orthorhombic GaAl2PAs2 [Imm2] by DFT (PBE) -> unit cell volume (Z = 2) 271.8 Å³
B2 CoBe by r2SCAN meta-GGA -> unit cell volume 17.04 Å³, number of atoms in the cell 2, volume per atom 8.520 Å³
MnSb2FeO6 [C2/c] by PBE+U -> unit cell volume 519.2 Å³, number of atoms in the cell 40
In3N2As [I-4m2] by DFT (PBEsol) -> unit cell volume (Z = 2) 228.7 Å³
Li3Sc3Mo4S14 [P1] by r2SCAN meta-GGA -> unit cell volume 470.4 Å³, number of atoms in the cell 24, volume per atom 19.60 Å³
monoclinic Bi4MnSe7 [C2/m] by r2SCAN+rVV10 -> unit cell volume (24 atoms) 658.3 Å³, volume per atom 27.43 Å³
trigonal K3TlNp2O9 [P-3m1] by r2SCAN meta-GGA -> unit cell volume (Z = 1) 230.1 Å³
rock-salt ZnS by revPBE -> unit cell volume 135.4 Å³, number of atoms in the cell 8